Calculated properties

At the optB88-vdW level, SnCl3 (R-3) (remark: without LO-TO splitting) shows a highest phonon wavenumber at q = 0 (without LO–TO splitting) of 343 cm^-1.
According to PET-OMat-S (machine-learned potential), triclinic cadmium disulfate (P-1, no. 2) (remark: without LO-TO splitting) has a highest phonon wavenumber at q = 0 (without LO–TO splitting) of 1262 cm^-1.
At the hybrid DFT (HSE06) level, hexagonal Ti<sub>4</sub>Al<sub>3</sub> (P6/mmm, no. 191) (remark: without LO-TO splitting) shows a highest phonon wavenumber at q = 0 (without LO–TO splitting) of 502 cm^-1.
According to hybrid DFT (HSE06), hexagonal TiZnAl (P-6m2, no. 187) (on the lattice of TiZnGa) (remark: without LO-TO splitting) has a highest phonon wavenumber at q = 0 (without LO–TO splitting) of 373 cm^-1.
According to PET-OMat-S+D3(BJ) (machine-learned potential), monoclinic HfZrS<sub>3</sub>Se (Pm, no. 6) (-2% uniaxial strain along [001]) (remark: without LO-TO splitting) has a highest phonon wavenumber at q = 0 (without LO–TO splitting) of 323 cm^-1.
According to BLYP+U, tetragonal HfTiN<sub>2</sub>O (I4mm, no. 107) (+1.6% biaxial strain in the (110) plane) (remark: without LO-TO splitting) has a highest phonon wavenumber at q = 0 (without LO–TO splitting) of 720 cm^-1.
At the r²SCAN+U level, triclinic iron(II) dithionate (P-1, no. 2) (remark: without LO-TO splitting) shows a highest phonon wavenumber at q = 0 (without LO–TO splitting) of 1222 cm^-1.
At the DFT (PBEsol) level, the chromium aluminum hydride CrAlH6 (R-3, rhombohedral) (remark: without LO-TO splitting) shows a highest phonon wavenumber at q = 0 (without LO–TO splitting) of 1884 cm^-1.
At the PET-OMat-S (machine-learned potential) level, orthorhombic Ca<sub>2</sub>Cu<sub>2</sub>In (Immm, no. 71) (remark: without LO-TO splitting) shows a highest phonon wavenumber at q = 0 (without LO–TO splitting) of 179 cm^-1.
At the r²SCAN+rVV10 level, SrLaAsSe (R3m) (remark: without LO-TO splitting) shows a highest phonon wavenumber at q = 0 (without LO–TO splitting) of 171 cm^-1.
According to DFT (PBEsol), orthorhombic InSn<sub>5</sub> (Cmmm, no. 65) (remark: doubtful: it relaxed to a cell whose proportions differ from the given one's by over 8%; without LO-TO splitting) has a highest phonon wavenumber at q = 0 (without LO–TO splitting) of 100 cm^-1.
At the BEEF-vdW level, orthorhombic Pb<sub>2</sub>Sn<sub>2</sub>SSe<sub>3</sub> (Pmm2, no. 25) (remark: without LO-TO splitting) shows a highest phonon wavenumber at q = 0 (without LO–TO splitting) of 185 cm^-1.
At the r²SCAN+rVV10 level, rhombohedral Ba<sub>2</sub>NBr (R-3m, no. 166) (remark: without LO-TO splitting) shows a highest phonon wavenumber at q = 0 (without LO–TO splitting) of 356 cm^-1.
According to DFT (PBEsol), trigonal Ga<sub>3</sub>Al<sub>3</sub>P<sub>5</sub>As (P3m1, no. 156) (remark: without LO-TO splitting) has a highest phonon wavenumber at q = 0 (without LO–TO splitting) of 461 cm^-1.
According to DFT (r2SCAN), monoclinic Ag<sub>2</sub>Mn<sub>3</sub>S<sub>6</sub> (C2/m, no. 12) (remark: without LO-TO splitting) has a highest phonon wavenumber at q = 0 (without LO–TO splitting) of 333 cm^-1.
At the PET-OMat-S (machine-learned potential) level, orthorhombic AuAg<sub>4</sub>Al (Cmmm, no. 65) (remark: without LO-TO splitting) shows a highest phonon wavenumber at q = 0 (without LO–TO splitting) of 182 cm^-1.